We ran r2SCAN with HSE06's shift on a-Sb-Te-Se-In (18 at.% Te, 14 at.% Se and 11 at.% In, balance Sb) (remark: a learned potential made the glass) and found that its refractive index at 1550 nm is 5.689.
When a-Te-Ge-Se (30 at.% Ge and 27 at.% Se, balance Te) is calculated with r2SCAN with HSE06's shift (remark: a learned potential made the glass), the refractive index at 1550 nm is 3.730.